rhombohedral AgAuBr6 in R-3, #148 was studied in LDA, where its calculated band gap equals 0.00 eV.

rhombohedral In4Cu3 in R-3m, #166 was studied in PBEsol, where its calculated band gap equals 0.00 eV.

Within GW (G₀W₀@r2SCAN), CaWO4 in I41/a is found to have a calculated band gap of 6.33 eV.

monoclinic ZrScYO5 in P2_1/c, #14 was studied in r2SCAN, where its calculated band gap equals 4.35 eV.

GaCrTiO6 in P42nm was studied in HSE06, where its calculated band gap equals 1.08 eV.

trigonal Bi5Cs3O9 in P31m, #157 was studied in HSE06, where its calculated band gap equals 3.09 eV.

Within PBEsol, monoclinic lanthanum oxysulphate in C2/c, #15 is found to have a calculated band gap of 4.75 eV. Experiment gives La2O2(SO4) (C2/c) a band gap of 5.3 eV (monoclinic).

Within GW (G₀W₀@HSE06), Ba3SiO5 in P-43m is found to have a calculated band gap of 4.91 eV.

rhombohedral ZrU3Tl3S8 in R-3m, #166 was studied in HSE06, where its calculated band gap equals 0.00 eV.

Within r2SCAN, TiRh2Sn2 in Pmmn is found to have a calculated band gap of 0.00 eV.

EuZn2GaSi in I4mm was studied in HSE06, where its calculated band gap equals 0.00 eV.

Cu6BeSnS8 in F-43m was studied in HSE06, where its calculated band gap equals 0.00 eV.

cubic VHfF6 in Fm-3m, #225 was studied in r2SCAN+U, where its calculated band gap equals 3.07 eV.

cubic RhLa3Ca in Pm-3m, #221 was studied in r2SCAN, where its calculated band gap equals 0.00 eV.

orthorhombic GaCoS in Pmn2_1, #31 was studied in r2SCAN, where its calculated band gap equals 0.00 eV.

tetragonal Pt5ScSb in P4/mmm, #123 (uniaxial [100] strain of +3.6%, laterally clamped) was studied in PBEsol, where its calculated band gap equals 0.00 eV.

trigonal RhLiCs2I6 in P-3m1, #164 was studied in HSE06, where its calculated band gap equals 2.00 eV.

Mg2Mo3O8 in P63mc was studied in DD-r2SCANH with spin-orbit coupling, where its calculated band gap equals 3.38 eV.

Within HSE06, orthorhombic Mg2BaSeS2 in Immm, #71 (+1.5% strain applied along the [001] axis) is found to have a calculated band gap of 2.76 eV.

tetragonal Ga2Pt9Ni in P4/mmm, #123 was studied in r2SCAN, where its calculated band gap equals 0.00 eV.

tetragonal ordered AlAs0.25Sb0.75 in P-4m2, #115 (+1% strain applied along the [100] axis) was studied in HLE17, where its calculated band gap equals 1.40 eV.

tetragonal NiPt2Sc in I4/mmm, #139 was studied in PBEsol+DMFT, where its calculated band gap equals 0.00 eV.

B1 lutetium(III) nitride (based on the r2SCAN crystal structure) was studied in PBE0, where its calculated band gap equals 1.49 eV. In experiments on it, the band gap is 1.6 eV (rock-salt).

Within HSE06, trigonal AgNaSbBr6 in P312, #149 is found to have a calculated band gap of 0.00 eV.